DFT results

HgSr₂AsP (Cmc2₁, no. 36) by r²SCAN → r2SCAN band gap without spin-orbit coupling 0.55 eV